Simulation summary

Q: What does r2SCAN+U give for orthorhombic Ni₂CdO₄ [Imma, #74]?
A: The heat of formation is -1.1 eV atom⁻¹.

Q: What does r2SCAN give for orthorhombic VRuO₄ [Cmmm, #65]?
A: The heat of formation is -1.9 eV atom⁻¹.

Q: What does LAK give for monoclinic HgCd₃S₄ [Cm, #8] (remark: doubtful: it includes the strain energy of another functional's geometry)?
A: The heat of formation is -0.7 eV atom⁻¹.

Task: estimate the r2SCAN+U+rVV10 result for MnSbF8 [P21].
Answer: heat of formation -2.5 eV atom⁻¹

Task: estimate the r2SCAN+rVV10 result for rhombohedral SnCa₂I₆ [R-3, #148].
Answer: heat of formation -1.4 eV atom⁻¹

Q: What does r2SCAN+U give for V3O4 [I41/amd]?
A: The heat of formation is -2.4 eV atom⁻¹.

Task: estimate the r2SCAN result for orthorhombic LiN [Immm, #71].
Answer: heat of formation -0.3 eV atom⁻¹

Q: What does r2SCAN give for AgO [P6222]?
A: The heat of formation is -0.1 eV atom⁻¹.
Experiment gives AgO (P21/c) a formation enthalpy of -0.06296 eV/atom (298 K).

Q: What does LDA give for rhombohedral CdPbSe₂ [R-3m, #166] (remark: doubtful: it includes the strain energy of another functional's geometry)?
A: The heat of formation is -0.5 eV atom⁻¹.

Q: What does PET-OMAD-S (machine-learned potential) give for TiWIrCu [P4mm]?
A: The heat of formation is -0.2 eV atom⁻¹.

Q: What does r2SCAN give for YRhPtSnSi [P4/nmm]?
A: The heat of formation is -1.1 eV atom⁻¹.

Q: What does r2SCAN+rVV10 give for HgVO3 [P21/c]?
A: The heat of formation is -1.9 eV atom⁻¹.

Task: estimate the r2SCAN result for Sn2SiGeO8 [Cmmm].
Answer: heat of formation -2.0 eV atom⁻¹

Task: estimate the r2SCAN+rVV10 result for tetragonal BiTl [P4/mmm, #123].
Answer: heat of formation 0.0 eV atom⁻¹

Q: What does PBE give for ScGaAl2N4 [P-42m]?
A: The heat of formation is -1.2 eV atom⁻¹.

Q: What does r2SCAN+rVV10 give for tetragonal AlRbS₂ [I-42d, #122]?
A: The heat of formation is -1.5 eV atom⁻¹.